First-principles data

Within HSE06 + SOC, Al0.5625Ga0.4375N/Al0.3125Ga0.6875N on AlN(0001) is found to have a ΔEc (second layer relative to the first layer) of -0.339 eV, a computed band gap Eg of the first layer of 4.539 eV and a computed band gap Eg of the second layer of 3.965 eV.

Within HSE06 hybrid DFT, the (010) surface of Ba3F8 [Cm] (ending in half a plane of BaF2 over F, from the bulk band edges) is found to have an E_vac − E_CBM of 5.0 eV.